Crystal	Symmetry	Functional	Hardness parameter κ	Theoretical (BH)_max [kJ/m³]	Spin-only saturation magnetization μ₀M_s [T]
iron cobalt silicide (FeCoSi)	P$\bar{6}$2m, No. 189	r2SCAN + SOC	1.02	221	1.05